Simulation summary

According to r2SCAN+rVV10, inverse perovskite LiSrH₃ has a cell volume of 54.05 Å³ and a number of atoms in the cell of 5.
At the r2SCAN meta-GGA level, SrTm2O4 (space group Pnma) shows a cell volume (28 atoms) of 391.4 Å³.